Simulation summary

formula & space group & case & theory & remark & result \\
\hline
orthorhombic La$_2$AuCu$_4$Sn$_3$ & C222 & Fe-on-Cu substitution (FeCu) (site 1 of 3), sublattice concentration 1/12 & DFT (PBEsol) & - & substitution energy 0.77 eV \\
orthorhombic SrAgAl$_2$Si & Imm2 & - & r2SCAN meta-GGA & - & bulk modulus 69 GPa \\
monoclinic Sc$_4$N$_2$S$_3$ & C2/m & - & r2SCAN meta-GGA & - & isochoric specific heat at 298 K 0.609 J/(g K) \\
cubic LiTaOsPb & F$\bar{4}$3m & - & MS0 & - & mean electron mass 0.46 electron masses \\
orthorhombic Fe$_3$Rh$_2$Ir$_3$ & Pmmm & - & r2SCAN meta-GGA & - & nearest neighbours (Fe–Ir) 2.60 Å; nearest neighbours (Fe–Rh) 2.60 Å; nearest neighbours (Rh–Ir) 2.68 Å \\
tetragonal BaHfN$_2$ & P4/nmm & calculated at 600 K & r2SCAN meta-GGA & - & lattice thermal conductivity within one 100 nm grain (a) 3.2 W/(m K); lattice thermal conductivity within one 100 nm grain (b) 3.2 W/(m K); lattice thermal conductivity within one 100 nm grain (c) 1.9 W/(m K) \\
MgSn(PO4)2 & C2/m & holes & HSE06 + spin-orbit coupling & - & Seebeck coefficient at 600 K (doping 1e+18 per cm³) 758 μV/K; Seebeck coefficient at 600 K (doping 1e+19 per cm³) 560 μV/K; Seebeck coefficient at 600 K (doping 1e+20 per cm³) 362 μV/K; Seebeck coefficient at 600 K (doping 1e+21 per cm³) 168 μV/K \\
21R-silicon carbide & - & mobile electrons & HSE06 + spin-orbit coupling & - & highest power factor over relaxation time (300 K) 11 ×10¹⁰ W/(m K² s); highest power factor over relaxation time (600 K) 23 ×10¹⁰ W/(m K² s); highest power factor over relaxation time (900 K) 39 ×10¹⁰ W/(m K² s) \\
cubic V$_2$CrFe & Fm$\bar{3}$m & - & r2SCAN meta-GGA & - & shear modulus 95.8 GPa; Young's modulus 224 GPa; Poisson ratio 0.17; density 6.85 g/cm³; hydrostatic bulk modulus 113 GPa; universal anisotropy index 0.06 \\
tetragonal tungsten oxytetrafluoride & I4 & - & r2SCAN and r2SCAN+rVV10 & - & refractive indices for light polarised (across c) 1.567; refractive indices for light polarised (along c) 1.763 \\
monoclinic Au$_3$Cd$_2$AsO$_6$ & C2/m & keeping the Ag$_3$Cd$_2$AsO$_6$ lattice & r2SCAN+D3(BJ) & - & density of states within about 0.4 eV of the Fermi level 0.147 states/eV per atom \\
rhombohedral Rb$_3$AuSeS & R3c & - & r2SCAN meta-GGA & - & density 4.166 g/cm³; mean distance to the nearest neighbour 2.869 Å; lattice constant a 9.209 Å; lattice constant c 18.38 Å; mean distance from the Rb site to its 6 nearest neighbours 3.503 Å \\
Cu3AsSe2S2 & Fmm2 & electrons & r2SCAN + spin-orbit coupling & The undoped crystal's own electrons and holes change the coefficient by 10 μV/K or more up to 10²⁰ per cm³ at 300 K, up to 10²¹ at 600 K and up to 10²¹ at 900 K, and the second set's often at heavier doping and lower temperature too. Those values, of which some even have their sign reversed, hang on the overlap, and on giving electrons and holes the same relaxation time. r2SCAN can close a real gap & Seebeck coefficient at 900 K (doping 1e+18 per cm³) 50 μV/K; Seebeck coefficient at 900 K (doping 1e+19 per cm³) 50 μV/K; Seebeck coefficient at 900 K (doping 1e+20 per cm³) 44 μV/K; Seebeck coefficient at 900 K (doping 1e+21 per cm³) -16 μV/K \\
Y2SnS & R-3m & - & r2SCAN meta-GGA & - & volume 25.6 Å³ per atom \\
monoclinic Pt$_8$Cu$_3$B$_2$ & C2/m & - & r2SCAN meta-GGA & - & nearest neighbours (Pt–B) 2.03 Å; nearest neighbours (Pt–Cu) 2.59 Å \\
tetragonal Ca$_3$SnSe$_4$ & P4/mmm & - & r2SCAN and r2SCAN+rVV10 & - & static permittivity 102.0 \\
rhombohedral Rb$_6$CaCl$_8$ & R$\bar{3}$ & - & r2SCAN+rVV10 & - & energy of formation -2.38 eV per atom \\
monoclinic KMnTiCl$_6$ & C2/c & - & r2SCAN+U+rVV10 & - & electron mass (at 4° from the normal to the bc plane) 7.6 m_e; electron mass (at 4° from c) 40 m_e \\
triclinic C$_{25}$H$_{34}$O$_3$ & P1 & - & r2SCAN+rVV10 & - & elastic constant (C11) 20.3 GPa; elastic constant (C12) 5.2 GPa; elastic constant (C13) 8.0 GPa; elastic constant (C22) 20.8 GPa; elastic constant (C23) 8.0 GPa; elastic constant (C33) 22.7 GPa \\
tetragonal Zr$_2$CuSb$_3$ & P$\bar{4}$m2 & - & r2SCAN, with independent particles & - & film's extinction coefficient k at 365 nm 2.69; film's refractive index n at 365 nm 3.34 \\
SrGa2Te4 & I422 & - & r2SCAN + spin-orbit coupling & The undoped crystal's own electrons and holes change the coefficient by 10 μV/K or more up to 10¹⁸ per cm³ at 600 K and up to 10¹⁹ at 900 K, and the second set's often at heavier doping and lower temperature too. Those values, of which some even have their sign reversed, hang on the gap, and on giving electrons and holes the same relaxation time. r2SCAN usually makes a gap too narrow. HSE06 gives these bands a gap of 0.71 eV & undoped Seebeck coefficient (a, 300 K) -524 μV/K; undoped Seebeck coefficient (a, 600 K) -279 μV/K; undoped Seebeck coefficient (a, 900 K) -195 μV/K; undoped Seebeck coefficient (c, 300 K) 116 μV/K; undoped Seebeck coefficient (c, 600 K) -16 μV/K; undoped Seebeck coefficient (c, 900 K) -51 μV/K \\
tetragonal Pd$_5$Ag$_4$Au & P4/mmm & - & r2SCAN meta-GGA & - & states at the Fermi level per eV per atom of its element (Pd 4d) 0.47; states at the Fermi level per eV per atom of its element (Ag 4d) 0.057; states at the Fermi level per eV per atom of its element (Au 5d) 0.12 \\
rhombohedral Au$_2$Ag$_2$SnSb & R3m & - & r2SCAN+SOC & - & density of states within about 0.2 eV of the Fermi level 0.312 states/eV per atom \\
orthorhombic La$_5$AuIn$_2$ & Pbam & - & r2SCAN meta-GGA & - & volume 32.1 Å³ per atom \\
tetragonal KCdClF$_2$ & P4/mmm & - & HSE06 hybrid DFT & - & calculated band gap 4.63 eV \\
orthorhombic YNiGa$_4$ & Cmcm & - & r2SCAN meta-GGA & - & plasma energy (a) 5.5 eV; plasma energy (b) 3.7 eV; plasma energy (c) 5.0 eV \\
zircon-type lutetium arsenate & - & - & r2SCAN meta-GGA & - & onset of strong absorption (10 per μm) 5.828 eV; reflectance at 589 nm 9.690 %; refractive index at 589 nm 1.904; extinction coefficient at 589 nm 0.000; refractive index at 193 nm 2.360; extinction coefficient at 193 nm 0.336 \\
tetragonal LiMgGaF$_6$ & P4$_2$nm & - & r2SCAN meta-GGA & - & distance to the next valence band 0.08 eV \\
Sr2CuAu6Al & C2/m & - & r2SCAN meta-GGA & - & states at the Fermi level per eV per atom of its element (Sr 4d) 0.40; states at the Fermi level per eV per atom of its element (Cu 3d) 0.11; states at the Fermi level per eV per atom of its element (Au 5d) 0.086; states at the Fermi level per eV per atom of its element (Al 3p) 0.51 \\
trigonal cesium bismuth bromide & P$\bar{3}$m1 & H in an interstitial position (H$_\text{i}$) & r2SCAN+rVV10 with HSE06 band edges & further charges may be stable & transition level above valence band (+1/-1) 1.79 eV; transition level below conduction band (+1/-1) 1.34 eV \\
epsilon-Fe2N-type divanadium carbide & - & - & HSE06 hybrid DFT & - & density of states within about 0.2 eV of the Fermi level 0.317 states/eV per atom; shear modulus (Hill average) 133.9 GPa; Young's modulus (Hill average) 347.2 GPa; elastic constant C11 449.8 GPa; elastic constant C12 208.0 GPa; elastic constant C13 184.3 GPa \\
rhombohedral Cd$_6$BeS$_3$Te$_4$ & R3m & external pressure of 8 GPa & PET-OMat-S (machine-learned potential) & - & volume 26.0 Å³ per atom \\